## hafnium zinc nitride Hf<sub>2</sub>ZnN (space group R-3m)
optB88-vdW results
enthalpy of formation: -1.1 eV per atom

## Ba<sub>2</sub>Co<sub>3</sub>Rh<sub>3</sub>Pb<sub>4</sub> intermetallic (space group P6/mmm), (1+1) SL
PET-OMat-S (machine-learned potential) results
enthalpy of formation: 0.1 eV per atom

## SrAu<sub>2</sub>S<sub>4</sub>O<sub>16</sub> (space group C2/m)
r²SCAN results
enthalpy of formation: -1.4 eV per atom

## Gd<sub>1.833</sub>Y<sub>1.167</sub>GaO<sub>6</sub> (space group Cmc2<sub>1</sub>), random substitutional alloy
r²SCAN results
enthalpy of formation: -3.4 eV per atom

## yttrium bismuth telluride YBiTe<sub>3</sub> (space group P2<sub>1</sub>/m)
r2SCAN+rVV10 results
enthalpy of formation: -0.9 eV per atom

## titanium tin platinum phosphide TiSnPt<sub>10</sub>P<sub>2</sub> (space group I4/mmm)
optPBE-vdW results
enthalpy of formation: -0.5 eV per atom

## Y4P3Bi (space group Pm-3m)
HSE results
enthalpy of formation: -1.5 eV per atom

## MgPbSeTe (space group P6<sub>3</sub>mc)
GGA-PBEsol results
enthalpy of formation: -0.6 eV per atom

## LiLaNiSn (space group F-43m)
r²SCAN results
enthalpy of formation: -0.5 eV per atom

## Ca<sub>3</sub>Pt<sub>2</sub>Au intermetallic (space group P4/mmm)
LDA results
remark: doubtful: it includes the strain energy of another functional's geometry
enthalpy of formation: -0.9 eV per atom

## copper palladium telluride CuPd<sub>2</sub>Te<sub>2</sub> (space group Ibam)
r²SCAN results
enthalpy of formation: -0.2 eV per atom

## Mn<sub>2</sub>GeCl<sub>6</sub> (space group C2/m)
r2SCAN+rVV10 results
enthalpy of formation: -1.4 eV per atom

## Mg<sub>5</sub>In<sub>4</sub>Al intermetallic (space group P4/mmm)
r²SCAN results
enthalpy of formation: -0.1 eV per atom

## IrSe2 (space group P-3m1), no spin
r2SCAN+rVV10 results
enthalpy of formation: -0.3 eV per atom

## ferruccite (NaBF4) (space group Cmcm)
r2SCAN+rVV10 results
enthalpy of formation: -3.2 eV per atom
lab value: formation enthalpy = -1844.7 kJ/mol (298 K)

## CaPb2Br5Cl (space group Cm)
GGA-PBEsol results
enthalpy of formation: -1.5 eV per atom

## L12 Ni3Sn (space group Pm-3m)
r²SCAN results
enthalpy of formation: -0.1 eV per atom
lab value: Ni3Sn (LT, P63/mmc): formation enthalpy = -99.6 kJ/mol (298 K, nominal composition Ni0.74Sn0.26, tin solution calorimetry)

## ZnIn3AsSe4 (space group P1)
HSE results
enthalpy of formation: -0.6 eV per atom

## calcium osmium nitride Ca<sub>3</sub>OsN<sub>3</sub> (space group Cmcm)
r²SCAN results
enthalpy of formation: -0.9 eV per atom

## Ir<sub>2</sub>BaBP (space group I4mm)
r²SCAN results
enthalpy of formation: -0.8 eV per atom

## BiPbPO<sub>5</sub> (space group P-1)
MACE-MPA-0 (machine-learned potential) results
enthalpy of formation: -2.0 eV per atom

## CuAgCdSnS2Se2 (space group P1)
AM05 results
enthalpy of formation: -0.3 eV per atom

## hafnium aluminum boride Hf<sub>2</sub>AlB<sub>2</sub> (space group Cmmm)
r²SCAN results
enthalpy of formation: -0.7 eV per atom

## Hf<sub>2</sub>FeAl<sub>3</sub> intermetallic (space group P6<sub>3</sub>/mmc)
r²SCAN results
enthalpy of formation: -0.5 eV per atom